KTe₃TlZr (No. 11) by r2SCAN+rVV10 => V_zz(Zr) -2.40 ×10²¹ V/m², η of the EFG at Zr 0.02, size of the Zr NMR quadrupolar coupling C_Q 10.2 MHz, highest pure quadrupole resonance frequency of zirconium 3.07 MHz